Al<sub>2</sub>O<sub>3</sub> with a crystalline Nb<sub>3</sub>Zr overlayer, with 7 interfacial O atoms per nm²; r2SCAN with HSE06 band edges (remark: a learned potential made the glass; doubtful); E<sub>F</sub> − E<sub>v</sub> at the interface: 4.428 eV
SiO<sub>2</sub> with a CoW overlayer; r2SCAN with HSE06 band edges (remark: a learned potential made the glass; doubtful); E<sub>F</sub> − E<sub>v</sub> at the interface: 4.869 eV
Al<sub>2</sub>O<sub>3</sub> with a crystalline VZrC<sub>2</sub> overlayer, with 7 interfacial O atoms per nm²; r2SCAN with HSE06 band edges (remark: a learned potential made the glass; doubtful); E<sub>F</sub> − E<sub>v</sub> at the interface: 4.075 eV
Al<sub>2</sub>O<sub>3</sub> with a Pt<sub>3</sub>Ru overlayer; r2SCAN with HSE06 band edges (remark: a learned potential made the glass; doubtful); E<sub>F</sub> − E<sub>v</sub> at the interface: 3.077 eV